DFT results

formula  symmetry  system  method  result
Fe₂NiP  I4̄, tetragonal  -  r2SCAN  shear modulus 73 GPa; Young's modulus 192 GPa
YFeIn  C2/m, monoclinic  external pressure of 4 GPa  PBEsol+DMFT  largest lasting moment of a d shell in the paramagnet 0.633 μB; largest instantaneous moment of a d shell 1.854 μB; mass enhancement of the quasiparticles 1.758